Simulation summary

Crystal; Space group; Method; p-type limit of E_F − E_V [eV]; n-type pinning energy below the conduction band minimum [eV]
alpha-BaZn₂As₂; -; r²SCAN with HSE06 band edges; -0.92; -0.02
Cd₄BeSe₅; I4̄; r²SCAN+rVV10 with HSE06 band edges; -0.29; -0.50